At the r²SCAN level, RbK3(TeO3)2 (P-3) shows an electron polaron level below the CBM of 1.60 eV, a self-trapping energy E$_{ST}$ for electrons of 0.57 eV and an E$_{CBM}$ − E$_{level}$ for an electron self-trapped on tellurium of 1.60 eV.